CsTaCl6 [R-3]; PET-MAD-S 1.6 (machine-learned potential); single-crystal elastic constant C11: 17.21 GPa; single-crystal elastic constant C12: 8.52 GPa; single-crystal elastic constant C13: 4.06 GPa; single-crystal elastic constant C33: 20.50 GPa; single-crystal elastic constant C44: 1.49 GPa
FeCuGa$_2$ [P4/mmm, No. 123], uniaxial strain ε = +1.2% along [001]; PBEsol+DMFT; largest paramagnetic-state d-shell local moment at long times: 1.099 μB; largest instantaneous d-shell magnetic moment: 1.934 μB; quasiparticle mass enhancement 1/Z: 2.870
Hf6FeCo [Amm2]; DFT (r2SCAN); elastic tensor component C$_{11}$: 177 GPa; elastic tensor component C$_{12}$: 89.7 GPa; elastic tensor component C$_{13}$: 101 GPa; elastic tensor component C$_{22}$: 187 GPa; elastic tensor component C$_{23}$: 63.1 GPa; elastic tensor component C$_{33}$: 182 GPa
ε-iron(III) oxide-hydroxide [Pmn2$_1$, No. 31]; r²SCAN+U; energy above the convex hull: 6 meV atom⁻¹; ρ$_{calc}$: 4.43 g/cm^3 [experimental value: FeO(OH) (orthorhombic): density 4.28 g/cm³]